First-principles data

Formula & Symmetry & System & Theory & Result \\
\hline
N$_{2}$SiTi$_{4}$ & No. 63 & - & r2SCAN & electrons per atom (filled shells, Ti 3d) 2.8; band centre from the Fermi level (filled shells, Ti 3d) -2.63 eV; electrons per atom (filled shells, Si 3p) 3.1; band centre from the Fermi level (filled shells, Si 3p) -3.39 eV; electrons per atom (filled shells, N 2p) 4.2; band centre from the Fermi level (filled shells, N 2p) -5.33 eV \\
AuFe$_{2}$O & No. 46 & - & r2SCAN & electrons per atom (filled shells, Fe 3d) 6.4; band centre from the Fermi level (filled shells, Fe 3d) -3.49 eV; electrons per atom (filled shells, Au 5d) 9.7; band centre from the Fermi level (filled shells, Au 5d) -4.66 eV; electrons per atom (filled shells, O 2p) 5.1; band centre from the Fermi level (filled shells, O 2p) -6.33 eV \\
CuIn$_{3}$Zr$_{5}$ & No. 189 & - & r2SCAN & mean Bader charge (Zr) 1.12 e; mean Bader charge (Cu) -1.16 e; mean Bader charge (In) -1.49 e \\
Ag$_{4}$STe$_{2}$ & No. 12 & - & r2SCAN & nearest neighbours (Ag–S) 2.58 Å; nearest neighbours (Ag–Te) 2.85 Å \\
GeSSb$_{4}$Te$_{6}$ & No. 164 & - & r²SCAN+rVV10 & rms displacement at 298 K (Ge, c) 0.151 Å; rms displacement at 298 K (Ge, perpendicular to c) 0.122 Å; rms displacement at 298 K (Sb, c) 0.145 Å; rms displacement at 298 K (Sb, perpendicular to c) 0.116 Å; rms displacement at 298 K (Te, c) 0.118 Å; rms displacement at 298 K (Te, perpendicular to c) 0.100 Å \\
Ba5Ru4O15 & R-3m & - & r2SCAN & bulk modulus 77 GPa \\
MgCd2Te3 & Cc & interstitial H & HSE06 & transition level above valence band (+1/-1) 1.22 eV; transition level below conduction band (+1/-1) 0.92 eV \\
HfMoZn4 & F-43m & - & r2SCAN & plasma frequency 2.55 eV; rms Fermi velocity 3.04 ×10⁵ m/s; resistivity times mean free path 24.4 ×10⁻¹⁶ Ω m² \\